Crystal; Symmetry; Theory; Result
VFeNiAl; F-43m, No. 216; r²SCAN; "interband absorption onset energy 0.45 eV; solar-weighted absorptance of an optically thick sample 42 %; daylight transmittance of a 10 nm film 12 %; mean interband ε″ (800–2500 nm) 28"
AgIn4SbSe8; R3m, No. 160; r2SCAN+rVV10; "interband absorption onset energy 1.28 eV; solar-weighted absorptance of an optically thick sample 68 %; daylight transmittance of a 10 nm film 47 %; hyperbolic bandwidth 0.00 eV; mean interband ε″ (800–2500 nm) 0.97"